Simulation summary

Crystal, Space group, Method, Result
fcc Pd, -, DFT (r2SCAN), unit cell volume (4 atoms) 59.96 Å³
Rb2Si4O9, P21/m, DFT (r2SCAN), conventional cell volume (30 atoms) 534.9 Å³
MgCdBe2Te4, P3m1, DFT (PBEsol), conventional cell volume (8 atoms) 220.8 Å³; volume per atom 27.61 Å³
wurtzite GaN, P63mc, AM05, conventional cell volume 45.33 Å³; number of atoms in the cell 4; volume per atom 11.33 Å³
1T-HfSe2, -, PBE+D3(BJ), conventional cell volume (Z = 1) 72.61 Å³; volume per atom 24.20 Å³
C7H5N, Pc, r2SCAN+D3(BJ), unit cell volume 263.5 Å³; number of formula units Z 2
Na2Si2O5, Ccc2, SevenNet-0+D3(BJ) (machine-learned potential), unit cell volume (36 atoms) 496.6 Å³; volume per atom 13.79 Å³
TiTaS2Te2, C2/m, PBE+D3(BJ), unit cell volume 268.5 Å³; number of formula units Z 2